* B$_4$PAsSb$_2$ (I$\bar{4}$2m), (001) biaxial strain, ε = +1.5%: r²SCAN+D3(BJ) calculated E$_g$ (direct) 0.868 eV
* SnMg$_2$SiP$_4$ (I$\bar{4}$), substitutional Li on the Mg site, 2c (0, 0.5, 0.25): r²SCAN with HSE06 band edges (remark: further charges may be stable) acceptor ionization energy (0/-1) 0.51 eV, (0/-1) charge transition level below the CBM 1.83 eV
* Nb2ZnC (P63/mmc), +2% biaxial strain in the (10-10) plane: SCAN+rVV10 calculated band gap 0.00 eV
* Al$_2$S$_2$Te (C2/m): HISS calculated band gap 1.59 eV
* Hf2VS2Se4 (P3m1): rVV10 magnetic moment 0.12 μ_B/atom
* Al$_2$Pt$_2$Ca(101) (I4/mmm), terminated by half a plane of Ca over Al: DFT (r2SCAN) shift of the outer Ca atoms toward the vacuum, relative to the slab midplane -0.30 Å
* diamond-cubic Ge (Fd-3m), C on Ge's site next to In on Ge's site: DFT (r2SCAN) complex binding energy (positive means attraction) for (C$_\text{Ge}$-In$_\text{Ge}$)$^{-1}$ formed from C$_\text{Ge}^{0}$ + In$_\text{Ge}^{-1}$ 0.61 eV
* NaCN2H (Pbcm): DFT (r2SCAN) single-axis rms displacement u$_{rms}$ (Na, 0 K) 0.070 Å, single-axis rms displacement u$_{rms}$ (C, 0 K) 0.066 Å, single-axis rms displacement u$_{rms}$ (N, 0 K) 0.075 Å, single-axis rms displacement u$_{rms}$ (H, 0 K) 0.161 Å
* Ni3S2 (R32): DFT (r2SCAN) interband ε$_2$ at 3 eV 7.3, interband ε$_2$ at 5 eV 4.1
* LaOH(110) (F$\bar{4}$3m), d$_{slab}$ = 7.9 Å: hybrid DFT (HSE06) calculated band gap 4.27 eV
* Bi$_2$Ba$_4$O (I4mm), T = 300 K: r²SCAN+rVV10 median group velocity of heat-carrying phonons along the direction of lowest thermal conductivity 1.1 km s⁻¹, median τ$_{ph}$ (heat carriers, lowest-κ direction) 20 ps
* K2PaNpO6 (Fm-3m): DFT (r2SCAN) average net Bader charge per K atom 0.85 e, average net Bader charge per Pa atom 2.95 e, average net Bader charge per Np atom 2.70 e, average net Bader charge per O atom -1.23 e
* Al$_3$Si$_2$C$_2$N$_3$(0001) (R3m): DFT (r2SCAN) (remark: may be polar) surface energy 3.59 J m⁻²
* AgGeTeO6 (C2/c), at 600 K: DFT (r2SCAN) phonon thermal conductivity in the a direction inside one 100 nm grain 4.4 W/mK, grain-interior phonon thermal conductivity parallel to b at 100 nm grain size 4.5 W/mK, lattice contribution to the thermal conductivity along c within one grain of size 100 nm 1.7 W/mK
* In$_2$BaO$_4$ (P2$_1$/c): PBE0 formation energy per atom -1.96 eV atom⁻¹
* Ti$_5$Sb$_3$N (P6$_3$/mcm): DFT (r2SCAN) number of 2p electrons per nitrogen atom in filled states 4.1, E$_F$-referenced center of mass of the occupied N 2p partial DOS -5.16 eV
* HgF (P6$_3$mc): r²SCAN+D3(BJ) calculated band gap 0.00 eV
* ULi$_2$K$_2$Se$_4$ (C2/m), T = 300 K: r²SCAN+rVV10 wavenumber below which modes carry 50% of the heat in a polycrystal with 100 nm grains 54 1/cm, wavenumber below which modes carry 90% of the heat in a polycrystal with 100 nm grains 126 1/cm
* InRb$_3$OS$_2$ (C2/m): r²SCAN+rVV10 number of 2p electrons per oxygen atom in filled states 5.1, oxygen 2p band centre (filled states only, valence band top at zero) -1.63 eV, number of 3p electrons per sulfur atom in filled states 5.1, sulfur 3p band centre (filled states only, valence band top at zero) -0.75 eV
* Al$_2$La$_5$As (I4/mcm): DFT (r2SCAN) magnetic moment 0.03 μ_B/atom
* V$_2$RbCsBr$_8$ (R$\bar{3}$): r²SCAN+U+rVV10 cell volume per atom 36.7 Å³ per atom
* I$\bar{4}$3m Li$_3$NbO$_4$(110) covered by Pn$\bar{3}$m Cu$_2$O(110): r²SCAN+rVV10 work per unit area to separate the interface into two free surfaces 1.33 J m⁻², shortest film–substrate distance 1.88 Å, interface dipole 1.39 eV
* GaAgO$_2$(100) (Pna2$_1$), terminated by O over Ga, AgO and AgGaO, from the bulk band edges: hybrid DFT (HSE06) surface EA 5.29 eV
* MoYSbO$_7$ (C2/c): r²SCAN+rVV10 magnetic moment 0.00 μ_B/atom